Calculations on BiYCa₂O₆ (R3) with DFT-r2SCAN yield a spontaneous polarization of 48.7 μC/cm², an upper limit of the energy barrier to polarisation reversal of 30.7 meV atom⁻¹, a polar well depth ΔE per atom (upper bound) of 18.3 meV atom⁻¹, an upper limit of the intrinsic coercive field of 24.7 MV/cm and a nonpolar reference energy per atom above the polar state of 18.3 meV atom⁻¹. With DFT-r2SCAN, we obtain for BiMg2InO6 (R3) a spontaneous polarization of 78.4 μC/cm², an upper limit of the energy barrier to polarisation reversal of 124 meV atom⁻¹, a polar well depth ΔE per atom (upper bound) of 64.0 meV atom⁻¹, an upper limit of the intrinsic coercive field of 79.3 MV/cm and a nonpolar reference energy per atom above the polar state of 64.0 meV atom⁻¹. Calculations on Ruddlesden-Popper Ti₂Ca₃O₇ with DFT-r2SCAN yield a spontaneous polarization of 16.5 μC/cm², an upper limit of the energy barrier to polarisation reversal of 9.0 meV atom⁻¹, a polar well depth ΔE per atom (upper bound) of 9.0 meV atom⁻¹, an upper limit of the intrinsic coercive field of 11.3 MV/cm and a nonpolar reference energy per atom above the polar state of 9.0 meV atom⁻¹. In experiments on it, the spontaneous polarisation is 8 μC/cm² (Ruddlesden-Popper). Calculations on PbCdK₂ (Cmcm) with DFT-r2SCAN yield a spontaneous polarization of 0.0 μC/cm².